Simulation summary

- Ag1 Br2 Cu1 (P-4m2, no. 115): r²SCAN+rVV10 unit cell volume (4 atoms) 102.1 Å³
- Cl2 H1 N3 Sr6 (P-3m1, no. 164): r²SCAN conventional cell volume 263.3 Å³, number of atoms in the cell 12
- FeNiAl2 (Fm-3m): PET-OMat-S (machine-learned potential) unit-cell volume (Z = 4) 189.0 Å³, volume per atom 11.81 Å³
- B3 MgO: r²SCAN unit cell volume (Z = 4) 94.54 Å³
- Nb11 Ti1 (Cmmm, no. 65): r²SCAN volume of the conventional unit cell 430.6 Å³, number of formula units Z 2, volume per atom 17.94 Å³
- Au1 In1 Pd1 Sn1 (P3m1, no. 156): SevenNet-0 (machine-learned potential) unit cell volume (4 atoms) 87.92 Å³
- As1 Ga1 In1 Sb1 (R3m, no. 160): r²SCAN volume of the unit cell (hexagonal axes) 691.1 Å³, number of formula units Z 6
- BaLuHO2 (Imma): r²SCAN unit cell volume (Z = 4) 311.8 Å³